AcH₂I (P3̄m1, No. 164), S substituting for I (S_I) / r²SCAN+rVV10, against HSE06's band edges / defect's donor level, below the conduction-band bottom 1.71 eV / defect's acceptor level, above the valence-band top 1.80 eV / defect's deepest level, from the nearer band edge 1.71 eV